Within r2SCAN+rVV10, LiTa3O8(010) [C2/c]/Ca2Si(100) [Pnma], fit 3 is found to have a work of separation of 1.66 J/m², a shortest distance across of 2.30 Å and an interface dipole of 1.74 eV. Within SG4, AuBa4 in #221 is found to have a density of states within about 0.2 eV of the Fermi level of 0.876 states/eV per atom.